Simulation summary

## C15 TaCo₂
PBE0 results
remark: in its own antiferromagnetic order
total spin moment: 0.00 μB/formula unit

## Cs₂Ba₄Fe₄Sn₃O₁₇ [R32]
DFT-HSE06 results
total spin moment: 0.00 μB/formula unit